DFT results

[r²SCAN] monoclinic FrRbSnO3 [C2/c]: volume = 21.3 Å³/atom
[r²SCAN+U] FrZnVP6O18 [P1]: volume = 15.0 Å³/atom
[r²SCAN] ScRh3 [I4/mmm]: colour CIELAB (L*) = 83, colour CIELAB (a*) = -1, colour CIELAB (b*) = 3, colour CIELAB (C*) = 3
[r²SCAN] cubic ThAl2 [Fd-3m]: electrons per atom (filled shells, Th 6d) = 3.0, band centre from the Fermi level (filled shells, Th 6d) = -2.26 eV, electrons per atom (filled shells, Th 5f) = 0.5, band centre from the Fermi level (filled shells, Th 5f) = -1.28 eV, electrons per atom (filled shells, Al 3p) = 2.0, band centre from the Fermi level (filled shells, Al 3p) = -3.11 eV